Computed values

Q: What does DFT (PBEsol) give for GaScY₂N₄ in Pmmm?
A: The cell volume is 100.8 Å³ and the number of formula units Z is 1.

Task: estimate the DFT (PBEsol) result for CoAg₂Br₄ in I4̄2m.
Answer: cell volume (14 atoms) 405.6 Å³

Q: What does DFT (PBEsol) give for MoTiCaO₆ in P312?
A: The cell volume is 112.1 Å³ and the number of atoms in the cell is 9.

Task: estimate the r2SCAN meta-GGA result for HgRbF₃ in P4/mmm.
Answer: cell volume 88.25 Å³ and number of formula units Z 1

Q: What does r2SCAN meta-GGA give for FeSi-type RuSi in P213?
A: The cell volume (8 atoms) is 104.4 Å³.

Q: What does PET-MAD-S 1.6+D3(BJ) (machine-learned potential) give for monoclinic indium(II) selenide?
A: The cell volume is 215.8 Å³ and the number of atoms in the cell is 8.

Q: What does r2SCAN meta-GGA give for Ag₂AsOF₅ in Imm2?
A: The cell volume (18 atoms) is 304.7 Å³.

Q: What does PBE+U give for CsMnOF3 in Pbam?
A: The cell volume is 422.4 Å³ and the number of atoms in the cell is 24.